DFT results

Formula; Space group; Functional; Result
Si3CO8; C2; DFT-PBEsol; unit cell volume (24 atoms) 338.0 Å³
Mg2AuCd; Fm-3m; SevenNet-0 (machine-learned potential); "unit cell volume 308.6 Å³; number of formula units Z 4; volume per atom 19.29 Å³"
In3GaAl2As6; P3m1; PET-MAD-S 1.6+D3(BJ) (machine-learned potential); "unit cell volume 302.8 Å³; number of atoms in the cell 12"
KInSi; P-6m2; r2SCAN+D4; unit cell volume (3 atoms) 93.36 Å³